{"compound": "BaMg₁₁Zn", "space_group": "C2/m, #12", "method": "r²SCAN", "unscreened plasma energy of free electrons [eV]": 4.11, "least unscreened plasma energy over polarisations [eV]": 3.54, "lowest plasmon [eV]": 10.26, "plasmonic quality −ε1/ε2 at 633 nm": 1.5, "sunlight absorbed by an opaque piece [%]": 20, "daylight through a 10 nm film [%]": 22}